Calculations on Mg$_2$Au$_4$InSn (R$\bar{3}$m, No. 166) with r²SCAN yield an Au 5d projected DOS at the Fermi level (states/eV per Au atom) of 0.057, an In 5s projected DOS at the Fermi level (states/eV per In atom) of 0.12, an In 5p projected DOS at the Fermi level (states/eV per In atom) of 0.38, a Sn 5s projected DOS at the Fermi level (states/eV per Sn atom) of 0.083 and a Sn 5p projected DOS at the Fermi level (states/eV per Sn atom) of 0.37.
With r²SCAN, we obtain for Ca$_2$Zn$_2$Ga (C2/m, No. 12) a Ca 3d projected DOS at the Fermi level (states/eV per Ca atom) of 0.56, a Zn 3d projected DOS at the Fermi level (states/eV per Zn atom) of 0.010, a Ga 4s projected DOS at the Fermi level (states/eV per Ga atom) of 0.024 and a Ga 4p projected DOS at the Fermi level (states/eV per Ga atom) of 0.70.
Calculations on Ti$_2$Ir$_5$Pt (Pbam, No. 55) with r²SCAN yield a Ti 3d projected DOS at the Fermi level (states/eV per Ti atom) of 0.27, an Ir 5d projected DOS at the Fermi level (states/eV per Ir atom) of 0.50 and a Pt 5d projected DOS at the Fermi level (states/eV per Pt atom) of 0.27.
Calculations on Sr$_4$Ca$_3$Mg (P4/mmm, No. 123) with r²SCAN yield a Sr 4d projected DOS at the Fermi level (states/eV per Sr atom) of 1.19 and a Ca 3d projected DOS at the Fermi level (states/eV per Ca atom) of 0.67.
Calculations on Y$_5$As$_4$Te (C2/m, No. 12) with r2SCAN+rVV10 yield an Y 4d projected DOS at the Fermi level (states/eV per Y atom) of 0.32, an As 4s projected DOS at the Fermi level (states/eV per As atom) of 0.001, an As 4p projected DOS at the Fermi level (states/eV per As atom) of 0.058, a Te 5s projected DOS at the Fermi level (states/eV per Te atom) of 0.002 and a Te 5p projected DOS at the Fermi level (states/eV per Te atom) of 0.049.
Calculations on Sc5Ru3 (P63/mcm) with r²SCAN yield a Sc 3d projected DOS at the Fermi level (states/eV per Sc atom) of 0.49 and a Ru 4d projected DOS at the Fermi level (states/eV per Ru atom) of 0.57.
Calculations on Sr$_2$Pd$_3$ (Cmce, No. 64) with r²SCAN yield a Sr 4d projected DOS at the Fermi level (states/eV per Sr atom) of 0.18 and a Pd 4d projected DOS at the Fermi level (states/eV per Pd atom) of 0.099.
With r²SCAN, we obtain for Mo$_2$Zn$_9$Ga$_3$ (P$\bar{3}$m1, No. 164) a Mo 4d projected DOS at the Fermi level (states/eV per Mo atom) of 0.54, a Zn 3d projected DOS at the Fermi level (states/eV per Zn atom) of 0.007, a Ga 4s projected DOS at the Fermi level (states/eV per Ga atom) of 0.020 and a Ga 4p projected DOS at the Fermi level (states/eV per Ga atom) of 0.31.
Calculations on Sc$_2$RuAl$_3$ (P6$_3$/mmc, No. 194) with r²SCAN yield a Sc 3d projected DOS at the Fermi level (states/eV per Sc atom) of 0.93, a Ru 4d projected DOS at the Fermi level (states/eV per Ru atom) of 0.62 and an Al 3p projected DOS at the Fermi level (states/eV per Al atom) of 0.31.
With r²SCAN, we obtain for WAl$_{14}$ (P4$_2$/mnm, No. 136) a W 5d projected DOS at the Fermi level (states/eV per W atom) of 0.95 and an Al 3p projected DOS at the Fermi level (states/eV per Al atom) of 0.25.
With r2SCAN+rVV10, we obtain for Y$_5$BiSb$_4$ (R$\bar{3}$m, No. 166) an Y 4d projected DOS at the Fermi level (states/eV per Y atom) of 0.15, a Bi 6s projected DOS at the Fermi level (states/eV per Bi atom) of 0.00, a Bi 6p projected DOS at the Fermi level (states/eV per Bi atom) of 0.13, a Sb 5s projected DOS at the Fermi level (states/eV per Sb atom) of 0.00 and a Sb 5p projected DOS at the Fermi level (states/eV per Sb atom) of 0.083.
With r²SCAN, we obtain for Fe$_7$Ni$_2$ (P$\bar{3}$m1, No. 164) a Fe 3d projected DOS at the Fermi level (states/eV per Fe atom) of 0.44 and a Ni 3d projected DOS at the Fermi level (states/eV per Ni atom) of 0.60.
Calculations on Zr5Rh3 (P63/mcm) with r²SCAN yield a Zr 4d projected DOS at the Fermi level (states/eV per Zr atom) of 0.97 and a Rh 4d projected DOS at the Fermi level (states/eV per Rh atom) of 0.23.
Calculations on Pd6AuTe (Fm-3m) with r²SCAN yield a Pd 4d projected DOS at the Fermi level (states/eV per Pd atom) of 0.85, an Au 5d projected DOS at the Fermi level (states/eV per Au atom) of 0.17, a Te 5s projected DOS at the Fermi level (states/eV per Te atom) of 0.068 and a Te 5p projected DOS at the Fermi level (states/eV per Te atom) of 0.84.
With r²SCAN, we obtain for BaSrIn$_4$ (P$\bar{6}$m2, No. 187) a Ba 5d projected DOS at the Fermi level (states/eV per Ba atom) of 0.068, a Sr 4d projected DOS at the Fermi level (states/eV per Sr atom) of 0.067, an In 5s projected DOS at the Fermi level (states/eV per In atom) of 0.014 and an In 5p projected DOS at the Fermi level (states/eV per In atom) of 0.044.
Calculations on La$_5$ZnSn$_3$ (P6$_3$/mcm, No. 193) with r²SCAN yield a La 5d projected DOS at the Fermi level (states/eV per La atom) of 0.98, a La 4f projected DOS at the Fermi level (states/eV per La atom) of 0.091, a Zn 3d projected DOS at the Fermi level (states/eV per Zn atom) of 0.005, a Sn 5s projected DOS at the Fermi level (states/eV per Sn atom) of 0.015 and a Sn 5p projected DOS at the Fermi level (states/eV per Sn atom) of 0.19.
With r2SCAN+rVV10, we obtain for La$_6$BiTe$_5$ (C2/m, No. 12) a La 5d projected DOS at the Fermi level (states/eV per La atom) of 0.87, a La 4f projected DOS at the Fermi level (states/eV per La atom) of 0.20, a Bi 6s projected DOS at the Fermi level (states/eV per Bi atom) of 0.004, a Bi 6p projected DOS at the Fermi level (states/eV per Bi atom) of 0.12, a Te 5s projected DOS at the Fermi level (states/eV per Te atom) of 0.004 and a Te 5p projected DOS at the Fermi level (states/eV per Te atom) of 0.065.
With r²SCAN, we obtain for Rh2IrPt2 (Immm) a Rh 4d projected DOS at the Fermi level (states/eV per Rh atom) of 1.44, an Ir 5d projected DOS at the Fermi level (states/eV per Ir atom) of 1.15 and a Pt 5d projected DOS at the Fermi level (states/eV per Pt atom) of 1.10.
With r²SCAN, we obtain for Ca$_2$HfIr$_4$Ge$_3$ (P$\bar{4}$m2, No. 115) a Ca 3d projected DOS at the Fermi level (states/eV per Ca atom) of 0.32, a Hf 5d projected DOS at the Fermi level (states/eV per Hf atom) of 0.51, an Ir 5d projected DOS at the Fermi level (states/eV per Ir atom) of 0.36, a Ge 4s projected DOS at the Fermi level (states/eV per Ge atom) of 0.051 and a Ge 4p projected DOS at the Fermi level (states/eV per Ge atom) of 0.30.
Calculations on PtCuAg$_2$ (P4mm, No. 99) with r²SCAN yield a Pt 5d projected DOS at the Fermi level (states/eV per Pt atom) of 0.41, a Cu 3d projected DOS at the Fermi level (states/eV per Cu atom) of 0.15 and an Ag 4d projected DOS at the Fermi level (states/eV per Ag atom) of 0.045.
With r²SCAN, we obtain for Sr$_2$Cu$_3$Sn$_5$ (Ibam, No. 72) a Sr 4d projected DOS at the Fermi level (states/eV per Sr atom) of 0.27, a Cu 3d projected DOS at the Fermi level (states/eV per Cu atom) of 0.11, a Sn 5s projected DOS at the Fermi level (states/eV per Sn atom) of 0.062 and a Sn 5p projected DOS at the Fermi level (states/eV per Sn atom) of 0.41.
With r²SCAN, we obtain for Y$_3$Ru$_4$Ge$_{13}$ (Pm$\bar{3}$n, No. 223) an Y 4d projected DOS at the Fermi level (states/eV per Y atom) of 0.29, a Ru 4d projected DOS at the Fermi level (states/eV per Ru atom) of 0.38, a Ge 4s projected DOS at the Fermi level (states/eV per Ge atom) of 0.029 and a Ge 4p projected DOS at the Fermi level (states/eV per Ge atom) of 0.24.
With r²SCAN, we obtain for ScTiCu$_4$ (P4/mmm, No. 123) a Sc 3d projected DOS at the Fermi level (states/eV per Sc atom) of 0.29, a Ti 3d projected DOS at the Fermi level (states/eV per Ti atom) of 0.62 and a Cu 3d projected DOS at the Fermi level (states/eV per Cu atom) of 0.036.
With r²SCAN, we obtain for Hf$_6$RhAs$_2$ (P$\bar{6}$2m, No. 189) a Hf 5d projected DOS at the Fermi level (states/eV per Hf atom) of 0.65, a Rh 4d projected DOS at the Fermi level (states/eV per Rh atom) of 0.26, an As 4s projected DOS at the Fermi level (states/eV per As atom) of 0.008 and an As 4p projected DOS at the Fermi level (states/eV per As atom) of 0.054.